DFT results

formula & symmetry & system & functional & remark & substitution energy [eV] \\
\hline
SrMg$_{3}$Cu$_{8}$ & P3m1 & substitutional Cd impurity at the Mg site (Cd$_{\mathrm{Mg}}$) (next to 12 Cu and 4 Mg), 1 in 9 & MACE-MPA-0 (machine-learned potential) & - & 0.3 \\
Si$_{4}$C$_{3}$Ge & Amm2 & substitutional As impurity at the Ge site (As$_{\mathrm{Ge}}$), 1 in 4 & MS2 & doubtful: it includes the strain energy of another functional's geometry & -0.8 \\
Ba2Cu4AsSb3 & C222 & Cd substituting for Sb (4-fold site), 1 in 9 & PET-OMat-S (machine-learned potential) & - & 0.4 \\
V$_{3}$S$_{5}$ & P-1 & substitutional Hf impurity at the vanadium site (Hf$_{\mathrm{V}}$) (site 2 of 4), 1 in 12 & DFT-PBEsol & - & -1.2 \\
α′-Ag$_{3}$In & - & substitutional As impurity at the In site (As$_{\mathrm{In}}$), 1 in 8 & DFT-r2SCAN & - & 0.6 \\
FePtPdNi5 & P4/mmm & Al substituting for Ni (next to 4 Fe and 8 Ni), 1 in 20 & DFT-r2SCAN & - & -1.2 \\
Cu2GeS2Se & Imm2 & Mg substituting for Cu, 1 in 10 & DFT-HSE06 & - & -1.2 \\
Mg$_{2}$Zn$_{3}$Se$_{2}$Te$_{3}$ & Cm & substitutional In impurity at the Zn site (In$_{\mathrm{Zn}}$) (site 1 of 3), 1 in 9 & PBEsol+D3(BJ) & doubtful: it includes the strain energy of another functional's geometry & 1.3 \\
Ba2MgAu3Ge4 & P-4m2 & Ga substituting for Ge (site 1 of 3), 1 in 16 & r2SCAN+D3(BJ)-ATM+SOC & doubtful: it includes the strain energy of another functional's geometry & -0.3 \\
Ca6Sn2NF & I4/mmm & Sb substituting for Sn, 1 in 6 & DFT (LDA) & doubtful: it includes the strain energy of another functional's geometry & -0.3 \\
cubic Y$_{2}$O$_{3}$ & - & substitutional Pd impurity at the Y site (Pd$_{\mathrm{Y}}$) (site 1 of 2), 1 in 16 & MACE-MPA-0 (machine-learned potential) & doubtful & 8.8 \\
Cd$_{2}$SSe & P-4m2 & substitutional Te impurity at the Se site (Te$_{\mathrm{Se}}$), 1 in 8 & DFT (LDA) & doubtful: it includes the strain energy of another functional's geometry & 0.5 \\